## TiGeSn2S4Se4 (P1, No. 1)
DFT-LDA results
remark: doubtful
excess enthalpy over a mechanical mixture of Cm GeSnS2Se2 and Cm TiSnS2Se2: 11.62 meV/atom